| formula | space group | method | unscreened Drude plasma frequency ħω_p [eV] | smallest principal Drude plasma energy ħω_p [eV] | lowest plasmon energy ħω_pl [eV] | plasmonic quality factor −ε_1/ε_2 at 633 nm | opaque-surface solar absorptance α_sol [%] | daylight transmission at 10 nm thickness [%] |
|---|---|---|---|---|---|---|---|---|
| Sc5Ir4Zn | P4/mmm | DFT (r2SCAN) | 3.71 | 3.63 | 12.76 | 0.62 | 39 | 38 |